Calculated properties

We ran r2SCAN+rVV10 on MgCdSeS [P3m1, No. 156] and found that its constant-volume heat capacity at 50 K is 30.4 J/(mol K), its constant-volume heat capacity at 100 K is 58.8 J/(mol K), its constant-volume heat capacity at 200 K is 84.4 J/(mol K), its constant-volume heat capacity at 298 K is 92.4 J/(mol K), its constant-volume heat capacity at 600 K is 97.6 J/(mol K) and its constant-volume heat capacity at 1000 K is 99.2 J/(mol K).
When CsGdHgSe3 [Cmcm, No. 63] is calculated with r2SCAN+rVV10, the constant-volume heat capacity at 50 K is 80.4 J/(mol K), the constant-volume heat capacity at 100 K is 122.4 J/(mol K), the constant-volume heat capacity at 200 K is 141.6 J/(mol K), the constant-volume heat capacity at 298 K is 145.8 J/(mol K), the constant-volume heat capacity at 600 K is 148.8 J/(mol K) and the constant-volume heat capacity at 1000 K is 149.4 J/(mol K).
We ran r2SCAN on AgNO3 [R3c] and found that its constant-volume heat capacity at 50 K is 34.0 J/(mol K), its constant-volume heat capacity at 100 K is 57.0 J/(mol K), its constant-volume heat capacity at 200 K is 73.0 J/(mol K), its constant-volume heat capacity at 298 K is 84.0 J/(mol K), its constant-volume heat capacity at 600 K is 106.0 J/(mol K) and its constant-volume heat capacity at 1000 K is 116.5 J/(mol K). In experiments on AgNO3 (Pbca), the heat capacity is 93.05 J/(mol K) (298 K).
We ran r2SCAN+U on CoGe(BO3)2 [R-3] and found that its constant-volume heat capacity at 50 K is 9 J/(mol K), its constant-volume heat capacity at 100 K is 43 J/(mol K), its constant-volume heat capacity at 200 K is 108 J/(mol K), its constant-volume heat capacity at 298 K is 149 J/(mol K), its constant-volume heat capacity at 600 K is 209 J/(mol K) and its constant-volume heat capacity at 1000 K is 232 J/(mol K).